Calculated properties

monoclinic PbCd3SeS3 (space group Cm) by r2SCAN -> unit cell volume (Z = 2) 432.3 Å³
trigonal Ca3SrTa2O9 (space group P-3m1) by PBEsol -> cell volume V 223.1 Å³, number of atoms in the cell 15, volume per atom 14.87 Å³
trigonal MgIr2Sn2 (space group P-3m1) by vdW-DF2 -> unit cell volume (Z = 1) 107.2 Å³
cubic Sn3PbSe4 (space group Pm-3m) by PET-OMAD-S (machine-learned potential) -> cell volume 214.8 Å³, number of formula units Z 1
beta-NiMn by PBE -> conventional cell volume (2 atoms) 24.99 Å³
Lu2S3 (space group R-3c) by PBEsol -> cell volume (hexagonal axes, 30 atoms) 692.6 Å³
PtPb4C4Sn (space group P3m1) by r2SCAN -> conventional cell volume 196.3 Å³, number of atoms in the cell 10
tetragonal AgCuFe2Se4 (space group I-4) by HSE06 -> volume of the unit cell (16 atoms) 370.4 Å³
tetragonal MgZnSi2Sb4 (space group I-4) by r2SCAN -> cell volume 459.5 Å³, number of atoms in the cell 16
chalcopyrite lithium gallium ditelluride by LDA -> volume of the conventional unit cell (Z = 4) 452.1 Å³
rhombohedral lutetium carbodiimide (space group R-3c) by r2SCAN -> cell volume V (hexagonal axes) 1002 Å³, number of atoms in the cell 66, volume per atom 15.18 Å³
orthorhombic K2Hf2O5 (space group Pnna) by PET-MAD-S 1.6 (machine-learned potential) -> cell volume 540.1 Å³, number of atoms in the cell 36
orthorhombic La3IrSn (space group Pnma) by r2SCAN -> volume of the conventional unit cell 620.2 Å³, number of atoms in the cell 20
orthorhombic Bi2O2(TeO3) (space group Cmc21) by r2SCAN+rVV10 -> volume of the conventional unit cell 496.3 Å³, number of atoms in the cell 32
rhombohedral H2ZrWO6 (space group R-3) by PBEsol -> volume of the unit cell (hexagonal axes) 273.0 Å³, number of atoms in the cell 30, volume per atom 9.101 Å³
tetragonal cobalt disilicide (space group I4/mmm) by MACE-MPA-0 (machine-learned potential) -> unit cell volume 69.67 Å³, number of formula units Z 2
chalcopyrite zinc silicon diphosphide by r2SCANh -> unit cell volume (Z = 4) 302.4 Å³
PbFCl-type lanthanum fluoride sulfide by SevenNet-0 (machine-learned potential) -> unit-cell volume (Z = 2) 115.4 Å³
rhombohedral AsGaSe2Te (space group R3m) by PBEsol+D3(BJ) -> volume of the conventional unit cell (hexagonal axes, 15 atoms) 331.1 Å³, volume per atom 22.07 Å³
Ba2Mn2Sb2O (space group P63/mmc) by PET-OMat-S (machine-learned potential) -> cell volume V (Z = 2) 407.8 Å³, volume per atom 29.13 Å³
orthorhombic ZrGe2O6 (space group C222) by rigid-ion Morse (force field) -> volume of the conventional unit cell 364.0 Å³, number of formula units Z 2
tetragonal Cd3InTa2Pd18 (space group I4mm) by PBEsol -> conventional cell volume (48 atoms) 736.4 Å³, volume per atom 15.34 Å³
rhombohedral Mg7Gd13Co4 (space group R3m) by PBE+U -> cell volume (hexagonal axes, 72 atoms) 1884 Å³
orthorhombic MgHg3S3Te (space group Pmn21) by HSEsol -> unit-cell volume (16 atoms) 422.5 Å³
trigonal Sn2Ge3C (space group P3m1) by PBEsol -> volume of the conventional unit cell (6 atoms) 133.6 Å³
trigonal SnReS3Se (space group P3m1) by rev-vdW-DF2 -> unit-cell volume 127.9 Å³, number of atoms in the cell 6
monoclinic Ag5AlS4 (space group P21) by r2SCAN+rVV10 -> cell volume V (20 atoms) 393.8 Å³
trigonal lithium hexafluorobismuthate (space group P312) by LDA -> cell volume (Z = 1) 95.42 Å³
rhombohedral BiAlSb2S6 (space group R3m) by rVV10 -> unit cell volume (hexagonal axes) 718.0 Å³, number of atoms in the cell 30, volume per atom 23.93 Å³
antiperovskite Ti3InN by LDA -> conventional cell volume (5 atoms) 69.69 Å³
tetragonal KAgC2 (space group P42/mmc) by r2SCAN -> conventional cell volume 197.4 Å³, number of atoms in the cell 8
monoclinic Li2AcGaSe3S (space group Cm) by r2SCAN+D3(BJ)-ATM+SOC -> volume of the conventional unit cell (Z = 2) 367.1 Å³